[diffusion Monte Carlo on cohesion (with LDA's fixed nodes)] monoclinic O4 Sb1 Y1 (P2/c): DMC atomization energy per atom = 5.77 eV atom⁻¹
[diffusion Monte Carlo on cohesion (with LDA's fixed nodes)] monoclinic C2 Cs9 I7 N2 (P2/m): DMC atomization energy per atom = 3.43 eV atom⁻¹